1. tetragonal Sr2IrZn3Ga4 (space group P-4m2, tetragonal): r2SCAN field gradient Vzz (Sr) 0.99 ×10²¹ V/m², field gradient's asymmetry (Sr) 0.99, quadrupole coupling size (Sr) 7.30 MHz, highest NQR line (Sr) 1.11 MHz
2. In6GaP6Sb (space group R3m): PET-OMAD-S (machine-learned potential) lowest optical phonon at the zone centre (negative if imaginary) 26.84 cm⁻¹